Computed values

PBEsol run on Mg4RhCu (space group I422) finished: average volume per atom = 18 A^3/atom